## rhombohedral TiBaO3 (space group R3m)
DFT (PBEsol) results
cell volume (hexagonal axes): 190.4 Å³
number of formula units Z: 3

## Pt2Er3 (space group I4/mcm)
DFT (r2SCAN) results
cell volume: 1806 Å³
number of atoms in the cell: 80

## Bi3ScS6 (space group R-3)
DFT (LDA) results
cell volume (hexagonal axes): 1515 Å³
number of atoms in the cell: 60

## EuLaLiS3 (space group C2/m)
DFT (r2SCAN) results
cell volume: 572.6 Å³
number of formula units Z: 4

## tetragonal WO3 (space group P4/ncc)
DFT (PBE) results
cell volume (16 atoms): 227.4 Å³

## Zr3Te5Se (space group R3)
BEEF-vdW results
cell volume (hexagonal axes): 856.7 Å³
number of formula units Z: 3

## Ba3Rh4Ge4 (space group I-43m)
DFT (PBEsol) results
cell volume (22 atoms): 473.7 Å³
volume per atom: 21.53 Å³

## Zr2HfPb3O9 (space group Cmmm)
MACE-MPA-0 (machine-learned potential) results
cell volume (30 atoms): 443.0 Å³

## C20H18N4O12S2 (space group P-1)
r2SCAN+rVV10 results
cell volume: 537.6 Å³
number of atoms in the cell: 56

## Sn(HF2)F3 (space group C2/c)
r2SCAN+rVV10 results
cell volume: 337.1 Å³
number of atoms in the cell: 28

## Hf2LaN3 (space group P-3m1)
DFT (r2SCAN) results
cell volume: 80.46 Å³
number of atoms in the cell: 6

## Ru2W2NbTa3 (space group Pmm2)
PET-OMat-S (machine-learned potential) results
cell volume: 132.4 Å³
number of formula units Z: 1
volume per atom: 16.55 Å³

## A15 V3Sb (space group Pm-3n)
DFT (PBEsol) results
cell volume (8 atoms): 115.5 Å³
volume per atom: 14.44 Å³

## Nb5N6 (space group P6_3/mcm)
DFT (PBE) results
cell volume: 245.9 Å³
number of formula units Z: 2

## SnAl2GaCoSc3Ge (space group Ima2)
PET-OMat-S (machine-learned potential) results
cell volume (Z = 4): 654.7 Å³
volume per atom: 18.19 Å³

## GaYCO (space group P6_3mc)
AM05 results
cell volume (Z = 2): 108.0 Å³
volume per atom: 13.50 Å³